Simulation summary

[r2SCAN meta-GGA] HfZr2NiCu2In3 (space group Amm2): unit cell volume (18 atoms) = 324.7 Å³
[SevenNet-0 (machine-learned potential)] triclinic Rh3CoTa2 (space group No. 2): unit cell volume (Z = 1) = 89.18 Å³
[WC] rock-salt KCl (space group Fm-3m): volume of the unit cell = 246.3 Å³, number of atoms in the cell = 8
[HSE06 hybrid DFT] monoclinic Hg3CdSe3Te (space group No. 8): conventional cell volume = 493.1 Å³, number of formula units Z = 2, volume per atom = 30.82 Å³
[EAM (force field)] MoW3 (space group Fm-3m): cell volume = 254.3 Å³, number of atoms in the cell = 16, volume per atom = 15.89 Å³
[r²SCANh] rhombohedral ZrSnNb2P6O24 (space group No. 146): unit cell volume (hexagonal axes) = 1478 Å³, number of atoms in the cell = 102
[HSE06 hybrid DFT] trigonal AlAgP2Se6 (space group No. 163): cell volume = 529.2 Å³, number of atoms in the cell = 20
[r²SCAN+rVV10] orthorhombic Pb3SeO6 (space group No. 63): unit cell volume = 746.3 Å³, number of formula units Z = 4
[DFT-LDA] zincblende SiGe (space group No. 216): volume of the unit cell = 164.7 Å³, number of formula units Z = 4, volume per atom = 20.58 Å³
[DFT (PBEsol)] cubic ScCs3Cl6 (space group No. 225): conventional cell volume = 1441 Å³, number of formula units Z = 4
[r²SCAN+rVV10] orthorhombic CoZnS2 (space group No. 26): unit cell volume (8 atoms) = 149.4 Å³, volume per atom = 18.67 Å³
[r²SCAN+rVV10] cubic Nb3Sb2Te5 (space group No. 224): unit cell volume = 957.2 Å³, number of formula units Z = 4
[r²SCAN-L] cubic Mo3Ti (space group No. 225): conventional cell volume = 251.6 Å³, number of atoms in the cell = 16
[r2SCAN meta-GGA] MnAl15Sn8O32 (space group P1): unit cell volume (56 atoms) = 791.3 Å³
[r2SCAN meta-GGA] YRh2B2C (space group I4/mmm): unit cell volume = 146.9 Å³, number of atoms in the cell = 12
[MACE-MPA-0 (machine-learned potential)] orthorhombic Ni4RhFe (space group No. 38): unit-cell volume (12 atoms) = 140.9 Å³
[vdW-DF-cx] Li2WO3(TeO3) (space group P21/c): unit cell volume (Z = 4) = 484.8 Å³
[vdW-DF3-opt1] trigonal MoHfTa2P4 (space group No. 156): cell volume V (Z = 1) = 126.8 Å³, volume per atom = 15.84 Å³
[DFT (PBEsol)] tetragonal AlNiFeTa (space group No. 119): volume of the unit cell = 102.8 Å³, number of formula units Z = 2, volume per atom = 12.85 Å³
[r2SCAN meta-GGA] monoclinic V5Te4 (space group No. 12): unit cell volume (Z = 2) = 404.1 Å³
[SevenNet-0 (machine-learned potential)] orthorhombic PbZrCu2Au4Te8 (space group No. 38): conventional cell volume = 1015 Å³, number of atoms in the cell = 32
[r²SCAN+rVV10] hexagonal SnNaN (space group No. 186): unit cell volume (6 atoms) = 104.3 Å³
[DFT (PBEsol)] monoclinic Bi2PbIn2 (space group No. 12): unit cell volume (20 atoms) = 578.8 Å³, volume per atom = 28.94 Å³
[r2SCAN meta-GGA] orthorhombic Al7ZnNb2 (space group No. 38): conventional cell volume = 313.2 Å³, number of formula units Z = 2
[PET-OMat-S (machine-learned potential)] cubic WMoBa2O6 (space group No. 225): unit-cell volume = 582.1 Å³, number of atoms in the cell = 40
[r2SCAN meta-GGA] monoclinic Cr5InS8 (space group No. 12): unit cell volume = 516.0 Å³, number of atoms in the cell = 28
[HSEsol] monoclinic Al2In4NAs5 (space group No. 6): unit-cell volume (12 atoms) = 281.1 Å³
[r2SCAN meta-GGA] rhombohedral AlGa7As2Sb6 (space group No. 160): cell volume (hexagonal axes) = 1317 Å³, number of formula units Z = 3
[r²SCAN+U] monoclinic ZrMnF8 (space group No. 5): unit cell volume = 263.8 Å³, number of formula units Z = 2
[r2SCAN meta-GGA] trigonal LAO (LaAlO3) (space group No. 156): cell volume = 67.39 Å³, number of formula units Z = 1
[DFT (PBEsol)] Sn3C2Ge (space group P63mc): volume of the conventional unit cell = 234.8 Å³, number of formula units Z = 2, volume per atom = 19.57 Å³
[r²SCAN+rVV10] monoclinic Pu2PaK3Te6 (space group No. 12): unit-cell volume = 879.4 Å³, number of formula units Z = 2